First-principles data

Formula & Functional & Remark & Electron barrier [eV] & Hole barrier [eV] \\
\hline
Ti2Pd on β-Ga2O3(010) & r²SCAN with HSE06 band edges & this method failed its lab check & 0.15 & 4.03 \\
Nb$_2$Se$_3$(10$\bar{1}$) on a MgTi$_2$O$_5$(110) substrate & r²SCAN+rVV10 with HSE06 band edges & this method failed a lab check: a barrier's change between two metals on one substrate & 1.51 & 2.94 \\
NbTe$_2$(20$\bar{1}$) on a Si(111) substrate & r²SCAN+rVV10 with HSE06 band edges & this method failed a lab check: a barrier's change between two metals on one substrate & 0.02 & 1.10 \\
P4/mmm SrNb4O6(001) on Fm-3m MgO(100) & r²SCAN+rVV10 with HSE06 band edges & this method failed a lab check: a barrier's change between two metals on one substrate & 3.25 & 3.44 \\